Simulation summary

W2MoSe6 (P-6m2, hexagonal), Se on the W site, defect formation energy minimized over growth conditions / r²SCAN+rVV10 with HSE06 band edges / formation energy E_f of the defect with charge +2 for a Fermi level at the top of the valence band: 3.11 eV / formation energy E_f of the defect with charge 0 for a Fermi level at the top of the valence band: 3.06 eV / formation energy E_f of the defect with charge -1 for a Fermi level at the top of the valence band: 3.99 eV / formation energy E_f of the defect with charge -2 for a Fermi level at the top of the valence band: 5.22 eV
ordered Hf0.875Zr0.125O2 (P-1, triclinic), native O interstitial, defect formation energy minimized over growth conditions / r²SCAN with HSE06 band edges / formation energy E_f of the defect with charge +2 for a Fermi level at the top of the valence band: 1.33 eV / formation energy E_f of the defect with charge +1 for a Fermi level at the top of the valence band: 1.85 eV / formation energy E_f of the defect with charge 0 for a Fermi level at the top of the valence band: 2.85 eV / formation energy E_f of the defect with charge -1 for a Fermi level at the top of the valence band: 5.39 eV / formation energy E_f of the defect with charge -2 for a Fermi level at the top of the valence band: 7.38 eV
Sc(TeO3)F (Pnna), F on O's site, site 8e at 0.06 0.55 0.59, in the growth that favours it most / r²SCAN with HSE06 band edges / formation energy E_f of the defect with charge +1 for a Fermi level at the top of the valence band: -1.68 eV / formation energy E_f of the defect with charge 0 for a Fermi level at the top of the valence band: 1.43 eV / formation energy E_f of the defect with charge -1 for a Fermi level at the top of the valence band: 4.68 eV
Au3SbS3 (R3c, rhombohedral), missing S atom, defect formation energy minimized over growth conditions / r²SCAN with HSE06 band edges (remark: further charges may be stable) / formation energy E_f of the defect with charge +2 for a Fermi level at the top of the valence band: 0.71 eV / formation energy E_f of the defect with charge 0 for a Fermi level at the top of the valence band: 1.46 eV / formation energy E_f of the defect with charge -1 for a Fermi level at the top of the valence band: 3.05 eV / formation energy E_f of the defect with charge -2 for a Fermi level at the top of the valence band: 4.48 eV
monoclinic indium orthoniobate, H interstitial defect, defect formation energy minimized over growth conditions / r²SCAN with HSE06 band edges (remark: further charges may be stable) / formation energy E_f of the defect with charge +1 for a Fermi level at the top of the valence band: -2.46 eV / formation energy E_f of the defect with charge 0 for a Fermi level at the top of the valence band: 1.69 eV / formation energy E_f of the defect with charge -1 for a Fermi level at the top of the valence band: 6.77 eV
MgS2O7 (magnesium disulfate) (P-1, triclinic), substitutional N impurity at the O site, 2i site at (0.22, 0.52, 0.86), under the growth conditions most favorable for the defect / r²SCAN with HSE06 band edges / formation energy E_f of the defect with charge 0 for a Fermi level at the top of the valence band: 3.04 eV / formation energy E_f of the defect with charge -1 for a Fermi level at the top of the valence band: 6.03 eV
YSc5N6 (C2/m, monoclinic), substitutional C impurity at the N site, 4i site at (0.26, 0, 0.74), under the growth conditions most favorable for the defect / r²SCAN with HSE06 band edges / formation energy E_f of the defect with charge +1 for a Fermi level at the top of the valence band: 1.95 eV / formation energy E_f of the defect with charge 0 for a Fermi level at the top of the valence band: 1.25 eV / formation energy E_f of the defect with charge -1 for a Fermi level at the top of the valence band: 1.67 eV
ordered Mg0.25Cd0.75Te (I-42m, tetragonal), substitutional Al impurity at the Mg site, defect formation energy minimized over growth conditions / r²SCAN+rVV10 with HSE06 band edges / formation energy E_f of the defect with charge +1 for a Fermi level at the top of the valence band: -1.10 eV / formation energy E_f of the defect with charge 0 for a Fermi level at the top of the valence band: 0.89 eV / formation energy E_f of the defect with charge -1 for a Fermi level at the top of the valence band: 3.52 eV
Zn2Sn2As3N (C2, monoclinic), substitutional Ni impurity at the Sn site, reservoirs: phases into which the host would decompose / r²SCAN with HSE06 band edges / formation energy E_f of the defect with charge 0 for a Fermi level at the top of the valence band: 2.46 eV / formation energy E_f of the defect with charge -1 for a Fermi level at the top of the valence band: 2.61 eV / formation energy E_f of the defect with charge -2 for a Fermi level at the top of the valence band: 3.40 eV
Ba2ZrTiO6 (Fm-3m, cubic), substitutional F impurity at the O site, defect formation energy minimized over growth conditions / r²SCAN with HSE06 band edges (remark: further charges may be stable) / formation energy E_f of the defect with charge +1 for a Fermi level at the top of the valence band: -3.32 eV
Ag2MgSiSe3S (Cm, monoclinic), substitutional Sr impurity at the Ag site, defect formation energy minimized over growth conditions / r²SCAN with HSE06 band edges / formation energy E_f of the defect with charge +1 for a Fermi level at the top of the valence band: 0.57 eV / formation energy E_f of the defect with charge 0 for a Fermi level at the top of the valence band: 2.43 eV / formation energy E_f of the defect with charge -1 for a Fermi level at the top of the valence band: 4.66 eV
β-Ca2SiO4 (P21/c), Nd on Ca's site, site 4e at 0.02 0.0 0.3, in the growth that favours it most / r²SCAN with HSE06 band edges / formation energy E_f of the defect with charge +1 for a Fermi level at the top of the valence band: -3.94 eV / formation energy E_f of the defect with charge 0 for a Fermi level at the top of the valence band: 1.81 eV / formation energy E_f of the defect with charge -1 for a Fermi level at the top of the valence band: 8.01 eV
tetragonal zirconium(IV) oxide, substitutional Ni impurity at the Zr site, defect formation energy minimized over growth conditions / r²SCAN with HSE06 band edges (remark: further charges may be stable) / formation energy E_f of the defect with charge +2 for a Fermi level at the top of the valence band: -0.07 eV / formation energy E_f of the defect with charge +1 for a Fermi level at the top of the valence band: 1.93 eV / formation energy E_f of the defect with charge 0 for a Fermi level at the top of the valence band: 2.98 eV / formation energy E_f of the defect with charge -1 for a Fermi level at the top of the valence band: 4.50 eV / formation energy E_f of the defect with charge -2 for a Fermi level at the top of the valence band: 6.82 eV
Y3ScO6 (R-3, rhombohedral), H interstitial defect, defect formation energy minimized over growth conditions / r²SCAN with HSE06 band edges (remark: further charges may be stable) / formation energy E_f of the defect with charge +1 for a Fermi level at the top of the valence band: -1.87 eV / formation energy E_f of the defect with charge -1 for a Fermi level at the top of the valence band: 5.51 eV
In2S3 (I41/amd), interstitial S, in the growth that favours it most / r²SCAN with HSE06 band edges / formation energy E_f of the defect with charge +2 for a Fermi level at the top of the valence band: -1.08 eV / formation energy E_f of the defect with charge 0 for a Fermi level at the top of the valence band: 1.40 eV
3R-gallium monoselenide, substitutional S impurity at the Se site, 3a site (0, 0, 0.29), most favorable growth conditions for the defect / r²SCAN+rVV10 with HSE06 band edges / formation energy E_f of the defect with charge 0 for a Fermi level at the top of the valence band: 0.06 eV / formation energy E_f of the defect with charge -2 for a Fermi level at the top of the valence band: 4.08 eV
SrZn2Sb2 (P-3m1, trigonal), H interstitial defect, defect formation energy minimized over growth conditions / r²SCAN+rVV10 with HSE06 band edges / formation energy E_f of the defect with charge +1 for a Fermi level at the top of the valence band: 1.48 eV / formation energy E_f of the defect with charge 0 for a Fermi level at the top of the valence band: 1.42 eV / formation energy E_f of the defect with charge -1 for a Fermi level at the top of the valence band: 1.43 eV
Ba2HfSe2S2 (I4/mmm, tetragonal), substitutional K impurity at the Ba site, defect formation energy minimized over growth conditions / r²SCAN+rVV10 with HSE06 band edges (remark: further charges may be stable) / formation energy E_f of the defect with charge +1 for a Fermi level at the top of the valence band: 1.79 eV / formation energy E_f of the defect with charge 0 for a Fermi level at the top of the valence band: 0.93 eV / formation energy E_f of the defect with charge -1 for a Fermi level at the top of the valence band: 1.12 eV
YAlF6 (Fm-3m, cubic), substitutional Zr impurity at the Y site, defect formation energy minimized over growth conditions / r²SCAN with HSE06 band edges / formation energy E_f of the defect with charge +1 for a Fermi level at the top of the valence band: -6.46 eV / formation energy E_f of the defect with charge 0 for a Fermi level at the top of the valence band: 0.78 eV / formation energy E_f of the defect with charge -1 for a Fermi level at the top of the valence band: 10.03 eV
GeAs2O4 (P2_1/c, monoclinic), native As interstitial, defect formation energy minimized over growth conditions / r²SCAN with HSE06 band edges (remark: further charges may be stable) / formation energy E_f of the defect with charge +3 for a Fermi level at the top of the valence band: -0.73 eV / formation energy E_f of the defect with charge +1 for a Fermi level at the top of the valence band: 1.01 eV / formation energy E_f of the defect with charge 0 for a Fermi level at the top of the valence band: 2.46 eV / formation energy E_f of the defect with charge -1 for a Fermi level at the top of the valence band: 4.00 eV / formation energy E_f of the defect with charge -2 for a Fermi level at the top of the valence band: 7.13 eV
Rb2PtCl6 (rubidium chloroplatinate) (Fm-3m, cubic), native Pt interstitial, defect formation energy minimized over growth conditions / r²SCAN+rVV10 with HSE06 band edges (remark: further charges may be stable) / formation energy E_f of the defect with charge -2 for a Fermi level at the top of the valence band: 7.18 eV
CuScSb2S5 (Cmc2_1, orthorhombic), Sc on the Cu site, defect formation energy minimized over growth conditions / r²SCAN+rVV10 with HSE06 band edges / formation energy E_f of the defect with charge +1 for a Fermi level at the top of the valence band: 1.48 eV / formation energy E_f of the defect with charge 0 for a Fermi level at the top of the valence band: 2.77 eV / formation energy E_f of the defect with charge -1 for a Fermi level at the top of the valence band: 4.35 eV / formation energy E_f of the defect with charge -2 for a Fermi level at the top of the valence band: 5.64 eV / formation energy E_f of the defect with charge -3 for a Fermi level at the top of the valence band: 7.06 eV / formation energy E_f of the defect with charge -4 for a Fermi level at the top of the valence band: 8.65 eV
Ca8AsP3I4 (R-3m, rhombohedral), H interstitial defect, defect formation energy minimized over growth conditions / r²SCAN+rVV10 with HSE06 band edges / formation energy E_f of the defect with charge +1 for a Fermi level at the top of the valence band: -0.04 eV / formation energy E_f of the defect with charge -1 for a Fermi level at the top of the valence band: 2.79 eV
ZnSiSb2 (I-42d), P on Si's site, in the growth that favours it most / r²SCAN+rVV10 with HSE06 band edges / formation energy E_f of the defect with charge +1 for a Fermi level at the top of the valence band: 1.02 eV / formation energy E_f of the defect with charge 0 for a Fermi level at the top of the valence band: 1.66 eV / formation energy E_f of the defect with charge -1 for a Fermi level at the top of the valence band: 2.57 eV / formation energy E_f of the defect with charge -2 for a Fermi level at the top of the valence band: 3.85 eV
AgVO3·H2O (Pnma, orthorhombic), substitutional Sr impurity at the Ag site, defect formation energy minimized over growth conditions / r²SCAN+rVV10 with HSE06 band edges / formation energy E_f of the defect with charge +1 for a Fermi level at the top of the valence band: -0.86 eV / formation energy E_f of the defect with charge 0 for a Fermi level at the top of the valence band: 1.39 eV / formation energy E_f of the defect with charge -1 for a Fermi level at the top of the valence band: 4.22 eV
CuAlCl4 (P-42c), Cl vacancy, in the growth that favours it most / r²SCAN with HSE06 band edges / formation energy E_f of the defect with charge +1 for a Fermi level at the top of the valence band: 0.64 eV / formation energy E_f of the defect with charge 0 for a Fermi level at the top of the valence band: 2.62 eV / formation energy E_f of the defect with charge -1 for a Fermi level at the top of the valence band: 4.64 eV
Cu2CdGeSe4 (Pmn21), Cu on Cd's site, in the growth that favours it most / r²SCAN with HSE06 band edges / formation energy E_f of the defect with charge 0 for a Fermi level at the top of the valence band: 0.73 eV / formation energy E_f of the defect with charge -1 for a Fermi level at the top of the valence band: 0.78 eV
ZnBe2Se3 (Cc, monoclinic), missing Be atom, 4a site (0.0, 0.25, 0.5), most favorable growth conditions for the defect / r²SCAN with HSE06 band edges / formation energy E_f of the defect with charge +2 for a Fermi level at the top of the valence band: 2.19 eV / formation energy E_f of the defect with charge -1 for a Fermi level at the top of the valence band: 2.52 eV / formation energy E_f of the defect with charge -2 for a Fermi level at the top of the valence band: 3.86 eV
Ru2HfSi (Fm-3m, cubic), substitutional In impurity at the Si site, defect formation energy minimized over growth conditions / r²SCAN with HSE06 band edges (remark: Its formation energy is below zero at every Fermi level, so either the crystal takes up this defect in bulk, or a competing phase that would limit it isn't listed) / formation energy E_f of the defect with charge 0 for a Fermi level at the top of the valence band: -0.12 eV / formation energy E_f of the defect with charge -1 for a Fermi level at the top of the valence band: -0.12 eV
Al2CS (I-42d, tetragonal), missing S atom, defect formation energy minimized over growth conditions / r²SCAN with HSE06 band edges (remark: further charges may be stable) / formation energy E_f of the defect with charge +2 for a Fermi level at the top of the valence band: -0.83 eV / formation energy E_f of the defect with charge +1 for a Fermi level at the top of the valence band: 0.57 eV / formation energy E_f of the defect with charge 0 for a Fermi level at the top of the valence band: 2.24 eV
BeZnGe2As4 (I-42m), Sm on Zn's site, in the growth that favours it most / r²SCAN with HSE06 band edges / formation energy E_f of the defect with charge +1 for a Fermi level at the top of the valence band: 2.75 eV / formation energy E_f of the defect with charge 0 for a Fermi level at the top of the valence band: 3.20 eV
BaMgO2 (Cmcm), Mg on Ba's site, in the growth that favours it most / r²SCAN with HSE06 band edges / formation energy E_f of the defect with charge +2 for a Fermi level at the top of the valence band: 2.30 eV / formation energy E_f of the defect with charge 0 for a Fermi level at the top of the valence band: 2.03 eV / formation energy E_f of the defect with charge -2 for a Fermi level at the top of the valence band: 12.24 eV